{"formula": "Sn2Cd2SeS3", "sg": "No. 139", "xc": "PET-MAD-S 1.6 (machine-learned potential)", "bulk modulus [GPa]": 60}
{"formula": "Fe15Mo2Tb2", "sg": "No. 166", "case": "double counting: fixed, kelvin: 600", "xc": "PBEsol+DMFT at 600 K with a fixed double counting", "remark": "4f levels left out", "magnetic ions' share of the states at the poorer edge of the gap by DMFT, taken as 0 if there is no gap or a wide band sets it [%]": 0.00}
{"formula": "Ca2S", "sg": "No. 166", "xc": "r2SCAN+rVV10", "absorption of a small sphere in water (400 to 700 nm) [μm²/μm³]": 25, "absorption of a small sphere in water (700 to 1350 nm) [μm²/μm³]": 23}
{"formula": "Hg6S3Se2Te", "sg": "No. 160", "xc": "r2SCAN", "formation energy [eV/atom]": -0.2}
{"formula": "GaMoNbC", "sg": "No. 164", "xc": "r2SCAN", "unscreened plasma energy of free electrons [eV]": 4.36, "least unscreened plasma energy over polarisations [eV]": 1.62, "lowest plasmon [eV]": 20.91, "sunlight absorbed by an opaque piece [%]": 45, "daylight through a 10 nm film [%]": 26, "width of hyperbolic range [eV]": 0.13}
{"formula": "MnEuOSe", "sg": "No. 36", "xc": "r2SCAN", "mean Bader basin volume (Eu) [Å³]": 20.0, "mean Bader basin volume (Mn) [Å³]": 13.9, "mean Bader basin volume (O) [Å³]": 15.5, "mean Bader basin volume (Se) [Å³]": 34.2}
{"formula": "barium aluminum silicate", "sg": "No. 164", "xc": "r2SCAN", "mean Bader charge (Ba) [e]": 1.73, "mean Bader charge (Al) [e]": 2.58, "mean Bader charge (Si) [e]": 3.34, "mean Bader charge (O) [e]": -1.70}
{"formula": "BaZrN2", "sg": "P4/nmm", "case": "V on Zr's site", "xc": "r2SCAN with HSE06 band edges", "remark": "further charges may be stable", "zero phonon line (hole capture at charge 0) [eV]": 1.52, "relaxation energy (hole capture at charge 0) [eV]": 0.37, "mean phonon energy (hole capture at charge 0) [meV]": 74, "lower bound on the Huang Rhys factor (hole capture at charge 0)": 4.9, "classical barrier to nonradiative capture (hole capture at charge 0) [eV]": 0.90, "emission peak if radiative (hole capture at charge 0) [eV]": 1.15}
{"formula": "CeSe2S", "sg": "P21/m", "case": "at 600 K", "xc": "r2SCAN+rVV10", "frequency below which heat is carried (50%) [cm-1]": 37, "frequency below which heat is carried (90%) [cm-1]": 118}
{"formula": "Zn4Sr5", "sg": "No. 12", "xc": "r2SCAN", "mean Bader basin volume (Sr) [Å³]": 26.8, "mean Bader basin volume (Zn) [Å³]": 43.8}
{"formula": "Pt2CuZn5", "sg": "I4/mmm", "xc": "r2SCAN", "electrons per atom (filled shells, Pt 5d)": 9.4, "band centre from the Fermi level (filled shells, Pt 5d) [eV]": -3.52, "electrons per atom (filled shells, Cu 3d)": 9.8, "band centre from the Fermi level (filled shells, Cu 3d) [eV]": -3.31, "electrons per atom (filled shells, Zn 3d)": 10, "band centre from the Fermi level (filled shells, Zn 3d) [eV]": -7.75}
{"formula": "Ca3Mn2O7", "sg": "Cmc21", "xc": "r2SCAN+U", "energy above hull [meV/atom]": 5, "density [g/cm³]": 4.28}
{"formula": "SnCaI4", "sg": "No. 10", "case": "V_Sn[0] defect, Sn-rich growth conditions", "xc": "r2SCAN", "formation energy [eV]": 2.3}
{"formula": "Co2Se", "sg": "No. 63", "xc": "r2SCAN + SOC", "orbital moments (spins along b, Se) [μB]": 0.006}
{"formula": "cesium tetrafluoridobromate(III)", "sg": "No. 71", "case": "(101)-oriented surface", "xc": "r2SCAN+rVV10", "surface energy [J/m2]": 0.3}
{"formula": "CrAlLa3S7", "sg": "No. 4", "case": "(001)-oriented surface, outermost layer S, subsurface S and La", "xc": "r2SCAN", "outer atoms move out from slab middle (S) [Å]": -0.21}